Ga$_3$Ir$_4$Ti [Pmma] was studied in DFT (r2SCAN), where its number of electrons in occupied 4p states per Ga atom equals 2.3 and its centroid of the occupied Ga 4p PDOS (E$_F$ = 0) equals -5.13 eV.